## O6 Sr1 Ta2 (No. 123)
r2SCAN results
phonon entropy at 50 K: 14.4 J/(mol K)
phonon entropy at 100 K: 53.1 J/(mol K)
phonon entropy at 200 K: 133.2 J/(mol K)
phonon entropy at 298 K: 198.0 J/(mol K)
phonon entropy at 600 K: 334.8 J/(mol K)
phonon entropy at 1000 K: 443.7 J/(mol K)

## Nd1 O1 Sb1 Zn1 (No. 129)
r2SCAN results
phonon entropy at 50 K: 20.4 J/(mol K)
phonon entropy at 100 K: 54.0 J/(mol K)
phonon entropy at 200 K: 104.8 J/(mol K)
phonon entropy at 298 K: 140.0 J/(mol K)
phonon entropy at 600 K: 206.4 J/(mol K)
phonon entropy at 1000 K: 256.8 J/(mol K)

## Cd1 Ga4 Sb4 Se1 (No. 160)
r²SCAN+rVV10 results
phonon entropy at 50 K: 66 J/(mol K)
phonon entropy at 100 K: 159 J/(mol K)
phonon entropy at 200 K: 299 J/(mol K)
phonon entropy at 298 K: 392 J/(mol K)
phonon entropy at 600 K: 562 J/(mol K)
phonon entropy at 1000 K: 688 J/(mol K)

## K1 Pr1 S2 (No. 166)
r²SCAN+rVV10 results
phonon entropy at 50 K: 13.6 J/(mol K)
phonon entropy at 100 K: 45.6 J/(mol K)
phonon entropy at 200 K: 99.2 J/(mol K)
phonon entropy at 298 K: 135.6 J/(mol K)
phonon entropy at 600 K: 203.2 J/(mol K)
phonon entropy at 1000 K: 253.6 J/(mol K)

## CdZnTe2 (Cm)
r²SCAN+rVV10 results
phonon entropy at 50 K: 35.2 J/(mol K)
phonon entropy at 100 K: 79.2 J/(mol K)
phonon entropy at 200 K: 139.6 J/(mol K)
phonon entropy at 298 K: 177.6 J/(mol K)
phonon entropy at 600 K: 246.0 J/(mol K)
phonon entropy at 1000 K: 296.8 J/(mol K)

## Al1 Ge1 Te3 (No. 162)
r²SCAN+rVV10 results
phonon entropy at 50 K: 31.5 J/(mol K)
phonon entropy at 100 K: 80.0 J/(mol K)
phonon entropy at 200 K: 150.0 J/(mol K)
phonon entropy at 298 K: 196.0 J/(mol K)
phonon entropy at 600 K: 281.0 J/(mol K)
phonon entropy at 1000 K: 344.5 J/(mol K)

## Pt5TlSi (P4/mmm)
r2SCAN results
phonon entropy at 50 K: 48.3 J/(mol K)
phonon entropy at 100 K: 121.8 J/(mol K)
phonon entropy at 200 K: 222.6 J/(mol K)
phonon entropy at 298 K: 287.7 J/(mol K)
phonon entropy at 600 K: 406.0 J/(mol K)
phonon entropy at 1000 K: 494.9 J/(mol K)

## Na3YBr6 (P21/c)
r²SCAN+rVV10 results
phonon entropy at 50 K: 89 J/(mol K)
phonon entropy at 100 K: 205 J/(mol K)
phonon entropy at 200 K: 357 J/(mol K)
phonon entropy at 298 K: 453 J/(mol K)
phonon entropy at 600 K: 624 J/(mol K)
phonon entropy at 1000 K: 751 J/(mol K)

## Os2 P2 Sr1 (No. 139)
r2SCAN results
phonon entropy at 50 K: 19.5 J/(mol K)
phonon entropy at 100 K: 55.0 J/(mol K)
phonon entropy at 200 K: 113.0 J/(mol K)
phonon entropy at 298 K: 155.5 J/(mol K)
phonon entropy at 600 K: 237.5 J/(mol K)
phonon entropy at 1000 K: 300.0 J/(mol K)

## F8 Mn3 Zn1 (No. 21)
r²SCAN+U results
phonon entropy at 50 K: 29 J/(mol K)
phonon entropy at 100 K: 90 J/(mol K)
phonon entropy at 200 K: 216 J/(mol K)
phonon entropy at 298 K: 314 J/(mol K)
phonon entropy at 600 K: 509 J/(mol K)
phonon entropy at 1000 K: 658 J/(mol K)

## As1 Ge1 N1 Sr2 (No. 11)
r2SCAN results
phonon entropy at 50 K: 21.5 J/(mol K)
phonon entropy at 100 K: 63.5 J/(mol K)
phonon entropy at 200 K: 128.0 J/(mol K)
phonon entropy at 298 K: 171.5 J/(mol K)
phonon entropy at 600 K: 254.5 J/(mol K)
phonon entropy at 1000 K: 317.0 J/(mol K)

## Eu1 Hg1 Sn1 (No. 186)
r2SCAN results
phonon entropy at 50 K: 33.3 J/(mol K)
phonon entropy at 100 K: 72.9 J/(mol K)
phonon entropy at 200 K: 121.2 J/(mol K)
phonon entropy at 298 K: 150.3 J/(mol K)
phonon entropy at 600 K: 202.2 J/(mol K)
phonon entropy at 1000 K: 240.3 J/(mol K)